Computed values

Within r²SCAN, cubic intermetallic NaPtCd2 (Fm-3m) is found to have a colour CIELAB (L*) of 84, a colour CIELAB (a*) of 9, a colour CIELAB (b*) of 15 and a colour CIELAB (C*) of 18.